{"compound": "TaRu3", "space_group": "Pm-3m", "method": "r²SCAN+SOC", "conventional cell volume [Å³]": 58.05, "number of formula units Z": 1}
{"compound": "In2Al2SbPAs2", "space_group": "P1", "method": "r2SCAN", "volume of the unit cell [Å³]": 210.0, "number of formula units Z": 1}
{"compound": "MoRu2Al", "space_group": "P4/mmm", "method": "r2SCAN", "volume of the unit cell [Å³]": 55.61, "number of formula units Z": 1, "volume per atom [Å³]": 13.90}
{"compound": "Au3NbSeTe3", "space_group": "R3m", "method": "PBEsol", "volume of the conventional unit cell (hexagonal axes) [Å³]": 692.9, "number of formula units Z": 3}
{"compound": "K2CdSiTe4", "space_group": "I-42m", "method": "r2SCAN", "conventional cell volume [Å³]": 539.2, "number of formula units Z": 2}
{"compound": "orthorhombic Bi2SiO5", "space_group": "Cmc21", "method": "r2SCAN", "unit cell volume (32 atoms) [Å³]": 447.0}
{"compound": "SrCaSn2O6", "space_group": "P4/mmm", "method": "PBEsol", "conventional cell volume (10 atoms) [Å³]": 131.8}
{"compound": "NiAg", "space_group": "P-6m2", "method": "PBEsol", "volume of the conventional unit cell [Å³]": 27.19, "number of atoms in the cell": 2, "volume per atom [Å³]": 13.59}
{"compound": "BaHfS3", "space_group": "P63/mmc", "method": "PBE", "cell volume V (10 atoms) [Å³]": 256.5}
{"compound": "fluorite IrO2", "space_group": "Fm-3m", "method": "SevenNet-0 (machine-learned potential)", "unit cell volume (12 atoms) [Å³]": 120.5}
{"compound": "NaAg2Cl3", "space_group": "I4/mmm", "method": "MACE-MPA-0 (machine-learned potential)", "unit-cell volume (12 atoms) [Å³]": 270.3}
{"compound": "K7Au5O2", "space_group": "Immm", "method": "r2SCAN", "unit-cell volume [Å³]": 770.8, "number of formula units Z": 2}